hexagonal NbTe4W (P-6m2) was studied in rev-vdW-DF2, where its volume of the unit cell equals 155.9 Å³, its number of formula units Z equals 1 and its volume per atom equals 25.99 Å³. tetragonal BiLaTh (I4/mmm) was studied in r²SCAN+rVV10, where its unit cell volume (Z = 4) equals 395.8 Å³ and its volume per atom equals 32.98 Å³. Within r²SCAN+D3(BJ), monoclinic BrI3Mg2 (Pm) is found to have a cell volume V (6 atoms) of 196.0 Å³. Within optB88-vdW, trigonal PtSSe (P3m1) is found to have a volume of the unit cell of 60.81 Å³ and a number of atoms in the cell of 3. Within DFT-PBEsol, trigonal Cd2P2Yb (P-3m1) is found to have a volume of the unit cell of 104.8 Å³ and a number of atoms in the cell of 5. Within DFT-PBE, c-Si is found to have a cell volume V (8 atoms) of 164.2 Å³. tetragonal Gd2O2Te (I4/mmm) was studied in MACE-MPA-0 (machine-learned potential), where its unit cell volume (10 atoms) equals 199.9 Å³. Within PET-OMAD-S (machine-learned potential), cubic C4TaZr3 (Pm-3m) is found to have a unit cell volume (8 atoms) of 97.35 Å³. rock salt BrNa (Fm-3m) was studied in PBE+D3(BJ), where its unit cell volume (8 atoms) equals 205.0 Å³. Within DFT-PBEsol, triclinic As2F12KTl (P-1) is found to have a cell volume of 242.6 Å³, a number of formula units Z of 1 and a volume per atom of 15.16 Å³. tetragonal NaPPt3 (P4/nmm) was studied in DFT-r2SCAN, where its conventional cell volume equals 169.7 Å³ and its number of atoms in the cell equals 10. Cr3Co4Zn (R-3m) was studied in DFT-HSE06 (remark: doubtful: the cell isn't fully relaxed), where its unit-cell volume (hexagonal axes, 24 atoms) equals 325.2 Å³. K2PtC2 (P-3m1) was studied in r²SCAN+rVV10, where its conventional cell volume equals 116.0 Å³ and its number of formula units Z equals 1. Within DFT-PBEsol, tetragonal CuTaTi (P4/nmm) is found to have a unit cell volume (6 atoms) of 90.81 Å³ and a volume per atom of 15.14 Å³. tetragonal O6SnSrZr2 (P4/mmm) was studied in SevenNet-l3i5 (machine-learned potential), where its unit cell volume (Z = 1) equals 147.9 Å³ and its volume per atom equals 14.79 Å³. Within r²SCAN+U+rVV10, kambaldaite (NaNi4(CO3)3(OH)3·3H2O) is found to have a unit cell volume (64 atoms) of 553.0 Å³. Within r²SCAN+rVV10, cubic MgS4Zn3 (P-43m) is found to have a cell volume V (8 atoms) of 160.7 Å³. trigonal CdGe4SeTe4 (P3m1) was studied in r²SCANh, where its cell volume V equals 281.8 Å³ and its number of atoms in the cell equals 10. Within DFT-r2SCAN, orthorhombic BrF2Pu (Cmcm) is found to have a unit cell volume (Z = 4) of 307.0 Å³ and a volume per atom of 19.19 Å³. Within DFT-PBE, HfZrC2 (P-6m2) is found to have a unit cell volume (4 atoms) of 51.17 Å³. cubic AlP was studied in PET-MAD-S 1.6 (machine-learned potential), where its cell volume equals 164.2 Å³, its number of atoms in the cell equals 8 and its volume per atom equals 20.52 Å³. Within PBE+D3(BJ), monoclinic AlGa4InS3Se3 (Cm) is found to have a volume of the conventional unit cell (24 atoms) of 568.4 Å³. Within DFT-HSE06, AgGeH2SI3 (Cc) is found to have a unit-cell volume of 1041 Å³, a number of formula units Z of 4 and a volume per atom of 32.54 Å³. Within SCAN, La2InSn (P4/mmm) is found to have a cell volume (Z = 1) of 120.7 Å³ and a volume per atom of 30.17 Å³. triclinic CrLi4O12Po2W (P1) was studied in DFT-r2SCAN, where its cell volume V equals 231.8 Å³ and its number of atoms in the cell equals 20. tetragonal Cl5MnTi (I41/a) was studied in r²SCAN+U, where its volume of the conventional unit cell (Z = 16) equals 2849 Å³. orthorhombic Cl4Cs2Hg (Pnma) was studied in DFT-HSE06, where its unit cell volume (Z = 4) equals 1083 Å³. Within DFT-HSE06, monoclinic CoPt2 (C2/m) is found to have a cell volume V of 87.13 Å³ and a number of atoms in the cell of 6. Within DFT-PBEsol, orthorhombic In3Ni5 (Cmmm) is found to have a unit-cell volume of 219.7 Å³ and a number of formula units Z of 2. Within r²SCAN+D3(BJ), orthorhombic Al2As2Bi3In3 (Imm2) is found to have a unit cell volume of 627.8 Å³ and a number of formula units Z of 2. rhombohedral K2O8PbSe2 (R-3m) was studied in DFT-r2SCAN, where its unit cell volume (hexagonal axes) equals 594.9 Å³ and its number of formula units Z equals 3. Within r²SCAN+rVV10, monoclinic In3Li3NiPt3SnTi4 (Cm) is found to have a cell volume V (30 atoms) of 481.2 Å³.